HfRh6Y5(123) slab [Immm] | DFT (r2SCAN) | surface energy γ: 1.40 J/m²
Sb3Te2 [P-3m1] | r2SCAN+rVV10, at 300 K with vibrations | mean atomic volume at T = 300 K (r²SCAN, lattice vibrations included): 32.48 Å^3/atom
In3Sb3Sc10 [P-62m] | DFT (r2SCAN) | mean Bader atomic volume of scandium: 14.7 Å³ | mean Bader atomic volume of indium: 37.4 Å³ | mean Bader atomic volume of antimony: 38.0 Å³
Ba2InMoO6 [I4/mmm] | r2SCAN+U | G: 81.7 GPa | Young's modulus E: 208 GPa | Poisson's ratio (μ): 0.28 | ρ: 6.82 g/cm^3 | bulk modulus B: 155 GPa | universal elastic anisotropy (AU): 0.05
Ge3O8Sn [Immm] | DFT (r2SCAN) | thermal pressure slope ∂Pth/∂T along a at 300 K: 3.6 MPa/K | b-axis thermal pressure coefficient at 300 K: 3.0 MPa/K | thermal pressure slope ∂Pth/∂T along c at 300 K: 4.6 MPa/K
Ta2MnAl3 [R-3m] | r2SCAN + SOC | magnetocrystalline anisotropy constant: -10.0 MJ/m³ | magnetic anisotropy energy (MAE): -5.7 meV per magnetic atom
NbGa3–ZnO(10-10) interface | r2SCAN with HSE06 band edges (remark: this method failed its lab check) | electron barrier height: -0.09 eV | hole barrier height: 2.59 eV
Cs2S3Te [P21/c] | r2SCAN+rVV10 | ρ: 3.74 g/cm^3
Ca2Mn2Si4O11(OH)4·2H2O [C2] | r2SCAN+U | valence-band effective DOS at 300 K: 7.4e+19 cm^-3 | valence-band separation Ev1 − Ev2 within the VBM spin channel: 0.49 eV | absolute VBM↑–VBM↓ separation: 1.42 eV
B4Mn3 [Immm], temperature: 300 K | DFT (r2SCAN) (remark: metallic, and in good metals electrons carry most of the heat; the lattice part leaves out scattering by electrons, so may be too high) | Wiedemann–Franz estimate of the electron thermal conductivity in PBEsol at 300 K: 22 W/mK | phonon thermal conductivity: 60 W/mK | isotopically pure lattice thermal conductivity: 61 W/mK | lattice thermal conductivity κL for 100 nm grains: 24 W/mK | lattice thermal diffusivity: 17 mm²/s | volumetric heat capacity at constant volume: 3.45 MJ/(m³ K) | anharmonic phonon linewidth as a percentage of phonon frequency (weighted by heat capacity): 0.56 [measured: thermal conductivity 8.6 W/(m K)]
reidite-type hafnium orthosilicate, holes in the valence band | r2SCAN + SOC | thermoelectric power (TEP) at 600 K with doping of 1e+18 per cubic centimetre: 808 μV/K | thermoelectric power (TEP) at 600 K with doping of 1e+19 per cubic centimetre: 610 μV/K | thermoelectric power (TEP) at 600 K with doping of 1e+20 per cubic centimetre: 412 μV/K | thermoelectric power (TEP) at 600 K with doping of 1e+21 per cubic centimetre: 221 μV/K
BiTiTaO6 [P-31c], (10-12) surface, ending in 2 O over 2 O and TiTa, from the bulk band edges | DFT (r2SCAN) | surface electron affinity χ: 4.11 eV
SrCa2Ga3 [Cmmm] | DFT (r2SCAN) | volume-normalized absorption cross section of a small nanosphere in water (400–700 nm): 25 μm²/μm³ | volume-normalized absorption cross section of a small nanosphere in water (700–1350 nm): 5.5 μm²/μm³
HgCdO2 [R-3m], interstitial Cd | r2SCAN with HSE06 band edges (remark: further charges may be stable) | (+/2+) defect level above the top of the valence band: 1.64 eV
Al2TeS4 [I4/m] | DFT (r2SCAN) | high-frequency edge of the phonon DOS: 531 1/cm | phonon band center: 247 1/cm | θD (from mean phonon frequency): 474 K | maximum phonon gap: 34 1/cm | E_ZPE: 46.0 meV per atom | heat capacity per unit mass at constant volume and 298 K: 0.489 kJ/(kg K)
NaH2N [P-421m], -1.5% biaxial strain in the (001) plane, other dimensions held | PET-OMat-S+D3(BJ) (machine-learned potential) | lowest zone-centre optic mode frequency (negative when imaginary): 150.8 1/cm
KLi4Pd3F12 [Im-3] | DFT (r2SCAN) | 1D u_rms(K) at 0 K: 0.055 Å | 1D u_rms(Li) at 0 K: 0.089 Å | 1D u_rms(Pd) at 0 K: 0.036 Å | 1D u_rms(F) at 0 K: 0.062 Å
HfO2(110) [Fm-3m] grown on CdZnTe2(112) [P-4m2] [zincblende (110)] | r2SCAN+rVV10 with HSE06 band edges | VBM of HfO2 relative to CdZnTe2: -3.03 eV | CBM of HfO2 relative to CdZnTe2: 0.87 eV
AsFr2LiO4 [Cmc21] | r2SCAN shifted to the HSE06 gap | refractive index in the long-wavelength limit: 1.71 | electronic dielectric constant: 2.94 | RI at 589 nm: 1.73 | optical birefringence (λ → ∞): 0.006 | Δn at 589 nm: 0.006 | Abbe no.: 52
Li2TeO4 (lithium tellurate) [P4122] | DFT (r2SCAN) | average phonon frequency of the Li atoms: 376 1/cm | average phonon frequency of the Te atoms: 248 1/cm | average phonon frequency of the O atoms: 462 1/cm
Ag(111) [Fm-3m]/Bi4O7(110) [P-1] stack | r2SCAN+rVV10 | shortest distance across the interface: 2.18 Å | interface dipole Δ: 0.565 eV
INaO2 [C2/c] | hybrid DFT (HSE06) | calculated Eg (direct): 2.031 eV
Ca7N2Sn3 [Cmmm] | DFT (r2SCAN) | net magnetic moment μ: 0.00 μ_B/atom
As4CdGe2Mg(101) slab [I-4], top layer half a plane of As, then Cd and, on the other side, top layer half a plane of As, then Mg | r2SCAN+rVV10 | mean surface energy γ: 0.82 J/m² | energy separation of unfilled surface states below the conduction-band bottom: 0.45 eV | azimuthally averaged mean surface stress (tensile > 0): 2.1 N/m
BiFMgSr [P4/nmm], conduction electrons | HSE06 + SOC | maximum power factor divided by relaxation time at 300 K with a Seebeck coefficient magnitude of at least 100 μV/K: 2.9 ×10¹⁰ W/(m K² s) | maximum power factor divided by relaxation time at 600 K with a Seebeck coefficient magnitude of at least 100 μV/K: 19 ×10¹⁰ W/(m K² s)
MnP4O11 [Cmme], (001) surface | r2SCAN+U+rVV10 | valence band maximum below the vacuum level: 5.81 eV
In5Mg [Cmmm] | DFT (r2SCAN) | Mg-site Vzz: 0.06 ×10²¹ V/m² | electric field gradient asymmetry η at the magnesium nucleus: 0.51 | magnitude of the Mg quadrupole coupling constant: 0.286 MHz | maximum magnesium nuclear quadrupole resonance (NQR) frequency: 0.082 MHz
AgGaS5Zn3 [P1] | DFT (r2SCAN) | E_form: -0.83 eV per atom
N3Na3Tc [P21/c] | DFT (r2SCAN) | ρ: 3.34 g/cm^3 | energy relative to competing phases: -35 meV per atom | E_coh: 3.80 eV per atom
Cl6LiRuTl2 [P-3m1] | r2SCAN+rVV10 | mean Bader atomic volume of lithium: 3.3 Å³ | mean Bader atomic volume of thallium: 30.4 Å³ | mean Bader atomic volume of ruthenium: 13.1 Å³ | mean Bader atomic volume of chlorine: 26.7 Å³
BaLaO6Ti2 [P4/mmm] | r2SCAN+U | d ln M/d ln V: 0.47 | bulk modulus B: 185 GPa
Zr4CN [I41md], (310) surface, ending in CN over 2 Zr and, on the other side, ending in 2 Zr over 2 Zr and CN | DFT (r2SCAN) | mean surface energy γ: 1.99 J/m² | azimuthally averaged mean surface stress (tensile > 0): 2.6 N/m